Simulation summary

Ba2NbPbO6 (P4/mmm, tetragonal) by DFT (PBEsol) => cell volume V 151.5 Å³, number of formula units Z 1
Zn2Hg4Se5Te (P3m1, trigonal) by DFT (r2SCAN) => volume of the unit cell 338.0 Å³, number of atoms in the cell 12